Calculated properties

GaNaI2 (space group P4/mmm, no. 123) was studied in r²SCAN+rVV10, where its electron DOS effective mass equals 0.51 m_0, its effective density of states at the conduction band edge at room temperature equals 9e+18 per cm³, its energy distance from the lowest conduction band to the next equals 0.18 eV, its effective mass of holes equals 0.23 m_0, its valence-band density-of-states effective mass equals 0.35 m_0 and its effective DOS Nv (T = 300 K) equals 5.2e+18 per cm³.

Pd3Ge (space group Cmcm) was studied in DFT-r2SCAN, where its interband contribution to ε2 at 0.5 eV equals 43, its interband contribution to ε2 at 0.75 eV equals 32, its interband contribution to ε2 at 1 eV equals 32, its interband contribution to ε2 at 1.25 eV equals 29, its interband contribution to ε2 at 1.5 eV equals 22 and its interband contribution to ε2 at 2 eV equals 15.

Bi3SbO2Se4 (space group Cm) was studied in r²SCAN+D3(BJ)-ATM (remark: doubtful: it includes the strain energy of another functional's geometry), where its ΔHf equals -0.67 eV/atom.

Within r²SCAN+rVV10, the (001) surface of Bi2ThO4Te (space group P4/mmm) is found to have a VBM depth below vacuum of 4.91 eV.

Within DFT-r2SCAN, the (10-11) surface plane of CaZrO3 (calcium zirconium oxide) (space group R-3c, no. 167) (O-terminated, with Zr beneath, from the bulk band edges) is found to have an E_vac − E_CBM of 2.44 eV.

Within r²SCAN with HSE06 band edges, Nb on Mo's site in RbSmMo2O8 (space group Pbcn) (remark: further charges may be stable) is found to have a ZPL (e⁻ capture at q = 0) of 3.64 eV, a reorganisation energy λ for electron capture by a centre of charge 0 of 1.26 eV, an average phonon energy for electron capture in charge state 0 of 56 meV, a Huang–Rhys factor S (lower bound, electron capture, q = 0) of 22.5, a classical nonradiative multiphonon (NMP) barrier for electron capture in charge state 0 of 1.12 eV and an emission peak energy for radiative electron capture in charge state 0 of 2.38 eV.

Within r²SCAN + SOC, electrons in Cs2KSmCl6 (space group Fm-3m) is found to have a maximum PF/τ at room temperature of 14 ×10¹⁰ W/(m K² s), a maximum PF/τ at 600 K of 24 ×10¹⁰ W/(m K² s) and a maximum PF/τ at 900 K of 27 ×10¹⁰ W/(m K² s).

Within DFT-r2SCAN, the (010) surface plane of Ga2Mg4Sr (space group Cmmm, no. 65) (terminated by half a plane of Sr, with Ga beneath) is found to have a workfunction of 2.52 eV.